PaOs3 (space group Pm-3m); r²SCAN+rVV10; total spin moment: 0.00 μB per formula unit
Cs2KCd3As3 (space group P63/mcm); r²SCAN+rVV10; total spin moment: 0.00 μB per formula unit
AgOsO3 (space group F-43m); DFT-r2SCAN; total spin moment: 0.00 μB per formula unit
beta-quartz-type FePO4; revTPSS (remark: not the ground state); total spin moment: 5.00 μB per formula unit
Cs2Ge2O3 (space group R-3m); DFT-r2SCAN; total spin moment: 0.00 μB per formula unit
K12PbTi11S30 (space group P1); r²SCANh; total spin moment: 0.00 μB per formula unit
V3Pd21In8 (space group Fm-3m); DFT-r2SCAN; total spin moment: 0.00 μB per formula unit
LiCa7Cu16O32 (space group P1); r²SCAN+U; total spin moment: 1.00 μB per formula unit
Co2IrO4 (space group C2221); r²SCAN+U; total spin moment: 1.00 μB per formula unit
Ac3MgAgAs4 (space group R3m); r²SCAN+rVV10; total spin moment: 0.00 μB per formula unit
AgAuTeS3 (space group P21/m); r²SCANh; total spin moment: 0.00 μB per formula unit
LiErRh2 (space group Fm-3m); DFT-r2SCAN (remark: 4f moments left out); total spin moment: 0.00 μB per formula unit
TiV2Mn3 (space group P4/mmm); DFT-r2SCAN (remark: doubtful); total spin moment: 1.23 μB per formula unit
Pd2Cd2In (space group P4/mbm); DFT-r2SCAN; total spin moment: 0.00 μB per formula unit
Pr2W3O12 (space group C2/c); DFT-HSE06 (remark: 4f moments left out); total spin moment: 0.00 μB per formula unit
InGeSe (space group R-3m); optB86b-vdW; total spin moment: 0.00 μB per formula unit
La2FeIr2 (space group Immm); DFT-r2SCAN; total spin moment: 0.00 μB per formula unit
Cr2Ti4O11 (space group C2/m); PBE+U (remark: another spin order may be lower); total spin moment: 6.00 μB per formula unit
NbCo3 (space group I4/mmm); optPBE-vdW (remark: another spin order may be lower); total spin moment: 1.73 μB per formula unit
NdTh2Pd2Si4 (space group C2/m); DFT-r2SCAN (remark: 4f moments left out); total spin moment: 0.00 μB per formula unit
NbSiO4 (space group Pnma); DFT-r2SCAN; total spin moment: 0.00 μB per formula unit
HfTa3N6 (space group P21/m); DFT-r2SCAN; total spin moment: 0.00 μB per formula unit
As8O13 (space group R3m); DFT-r2SCAN; total spin moment: 0.00 μB per formula unit
BiCr2TiO8 (space group Cmmm); r²SCAN+U; total spin moment: 5.00 μB per formula unit
Ba2FeCrO5 (space group P-3m1); r²SCAN+U; total spin moment: 0.00 μB per formula unit
Sc3TaO7 (space group Cmcm); DFT-HSE06; total spin moment: 0.00 μB per formula unit
Sr3Ga2O6 (space group I4/mmm); HSEsol; total spin moment: 0.00 μB per formula unit
Zr2Sn2C (space group P63/mmc); DFT-r2SCAN; total spin moment: 0.00 μB per formula unit
Cd5CrNi2O8 (space group P4/mmm); DFT-HSE06 (remark: another spin order may be lower); total spin moment: 6.15 μB per formula unit
K2MoCl6 (space group C2/m); r²SCAN+U+rVV10; total spin moment: 0.00 μB per formula unit
MgGa2SiN4 (space group I-42m); DFT-r2SCAN; total spin moment: 0.00 μB per formula unit
FeAsSiO (space group P4mm); DFT (LDA) (remark: not the ground state); total spin moment: 0.00 μB per formula unit